Calculated properties

| Formula | Symmetry | Case | Theory | Remark | Relative energy vs. I-4 ordering [meV/atom] |
|---|---|---|---|---|---|
| AgCuZnSnSe4 | C2 | ordered, space group C2 | HSE12 | doubtful: it includes the strain energy of another functional's geometry | -5.287 |